First-principles data

Compound	Symmetry	Case	Functional	Remark	Result
TiLaS3	Pnma	-	r2SCAN	-	cell volume per atom 20.4 Å3/atom
Sr2CaBN3	P4/mmm	(110) surface, 7.8 Å film	PBEsol	-	valence band maximum below the vacuum level 2.83 eV
NiSrF6	R-3m	-	r2SCAN+U	-	conduction-band effective mass 3.40 m_e
Ca3Pd2Sn7	Cmmm	-	r2SCAN	-	Pd-site Vzz -2.06 ×10²¹ V/m²; quadrupole asymmetry parameter for palladium 0.14; magnitude of e²qQ/h at the Pd site 32.9 MHz; highest NQR transition frequency for Pd 9.84 MHz
AlGa2P2As	P3m1	under biaxial strain of +3.6% in the (0001) plane, other dimensions fixed	r2SCAN	-	mean NN distance 2.412 Å; shortest Al–neighbor distance in the first coordination shell 2.386 Å; largest Al–ligand distance in the first coordination shell 2.478 Å
La2AuAl3	Fmmm	-	r2SCAN	-	reflectivity for light of wavelength 450 nm 48 %; reflectivity for light of wavelength 550 nm 50 %; reflectivity for light of wavelength 633 nm 50 %; reflectivity for light of wavelength 650 nm 50 %
C15H5BBr6F2N2	C2/c	-	r2SCAN+rVV10	-	E_hull 280 meV atom⁻¹; atomization energy per atom 5.13 eV per atom; density 2.60 g/cm3
Co4RhPt3	C2/m	-	r2SCAN	-	quadrupole asymmetry parameter for rhodium 0.95
YZn(100)/HgCdTe2(100) [zincblende (110)] contact	-	-	r2SCAN+rVV10 with HSE06 band edges	this method failed a lab check: a barrier's change between two metals on one substrate	n-type SBH -0.43 eV; p-type SBH 0.87 eV
ZrSe2/BiClTe van der Waals heterostructure	-	-	r2SCAN+rVV10 with HSE06 band edges	-	band offset CBM(ZrSe2) − CBM(BiClTe) -0.428 eV
ZnSr2O2I2	C2/m	Cd incorporated on the Zn sublattice, site fraction 1/6	EV93	-	theoretical maximum gap around the Fermi energy 3.849 eV; theoretical energy gap between occupied and unoccupied states 3.849 eV
PtLi2O2	Immm	-	r2SCAN	-	frequency of the lowest Γ-point optical mode (negative values denote imaginary frequencies) 171.7 cm⁻¹; average lattice thermal conductivity at room temperature 15.13 W/m·K; directionally averaged lattice thermal conductivity at room temperature without isotope scattering 15.26 W/m·K
In3Cu3AuAg2Y3	Imm2	-	HSE12s	-	cell volume per atom 20.0 Å3/atom
half-Heusler NiTiGe	F-43m	300 K	r2SCAN	-	frequency ω at which the normalized cumulative κL of 100 nm grains reaches 50% 133 cm⁻¹; frequency ω at which the normalized cumulative κL of 100 nm grains reaches 90% 228 cm⁻¹
(C12H10O4N2)Cl2	C2	-	r2SCAN+rVV10	-	average partial charge on carbon by Bader partitioning 0.48 e; average partial charge on hydrogen by Bader partitioning 0.33 e; average partial charge on oxygen by Bader partitioning -1.22 e; average partial charge on nitrogen by Bader partitioning -1.37 e; average partial charge on chlorine by Bader partitioning -0.75 e
Zn2Mg4La	Cmmm	-	r2SCAN	-	Zn–Zn nearest-neighbor distance 2.43 Å; NN Mg–Zn separation 2.74 Å; NN La–Zn separation 3.40 Å
Hf8Si	I4/mmm	-	r2SCAN	-	product of resistivity and electron mean free path along the least favourable axis 17.9 ×10⁻¹⁶ Ω m²
C32H32CuN2O10	P-1	-	HSE06	-	highest Cu on-site moment magnitude within atom-centered spheres 0.71 μ_B
P6/mmm TaB2(0001) on Pbca HfO2(010)	-	-	r2SCAN+rVV10 with HSE06 band edges	this method failed a lab check: a barrier's change between two metals on one substrate	n-type SBH 1.32 eV; p-type SBH 4.69 eV
CsTa3O6(SeO3)2	P-3m1	on the r2SCAN structure	G0W0@HSE06	-	theoretical energy gap 5.13 eV
BaPdAl	P4/nmm	-	r2SCAN+rVV10	-	intraband plasma frequency 4.23 eV; vF,rms 5.54 ×10⁵ m/s; product of resistivity and mean free path 15.8 ×10⁻¹⁶ Ω m²; smallest intraband plasma frequency 1.75 eV; maximum plasma frequency 5.04 eV; product of bulk resistivity and mean free path (ρ0λ) along the optimal axis 11.3 ×10⁻¹⁶ Ω m²
Cr2B3	Cmcm	-	r2SCAN	-	intraband plasma frequency 2.29 eV; vF,rms 1.91 ×10⁵ m/s; product of resistivity and mean free path 19.3 ×10⁻¹⁶ Ω m²; smallest intraband plasma frequency 1.85 eV; maximum plasma frequency 2.89 eV; product of bulk resistivity and mean free path (ρ0λ) along the optimal axis 13.0 ×10⁻¹⁶ Ω m²
AlZnPdRh	P4mm	-	LDA	-	formation enthalpy -0.79 eV per atom
Rb2SiAs2	Ibam	-	r2SCAN+rVV10	-	average partial charge on rubidium by Bader partitioning 0.76 e; average partial charge on silicon by Bader partitioning 1.09 e; average partial charge on arsenic by Bader partitioning -1.31 e
In6ScEu	P4/mmm	-	r2SCAN	-	product of resistivity and electron mean free path along the least favourable axis 17.9 ×10⁻¹⁶ Ω m²
AlGa12Y4	Im-3m	-	r2SCAN	-	Y-site Vzz 5.10 ×10²¹ V/m²; quadrupole asymmetry parameter for yttrium 0.00; Al-site Vzz 0.00 ×10²¹ V/m²
SrO2	Cmcm	Y substituting for Sr, 1 in 12	PBEsol	-	substitutional energy -1.57 eV
film of Ti2AlN(0001) on LaInO3(110)	-	-	r2SCAN+rVV10	-	smallest cross-interface atomic separation 1.98 Å; interface dipole barrier 1.36 eV
Ta2Ce2O7Cl2	C2/m	-	r2SCAN+U	-	C44 56.6 GPa; C55 42.5 GPa; C66 67.3 GPa; C15 -21.5 GPa; C25 -1.5 GPa; C35 -20.3 GPa
Sc2Si3	Fdd2	Ta substituting for Sc, 1 in 12	r2SCAN+SOC	-	density of states within about 0.4 eV of the Fermi energy 0.358 states/eV per atom
AlWTi	Fmm2	-	MACE-MPA-0 (machine-learned potential)	-	frequency of the lowest Γ-point optical mode (negative values denote imaginary frequencies) 46.07 cm⁻¹
ErMo6S8	R-3	-	r2SCAN	-	C11 134 GPa; C12 55.8 GPa; C13 73.0 GPa; C33 254 GPa; C44 58.4 GPa; C14 19.6 GPa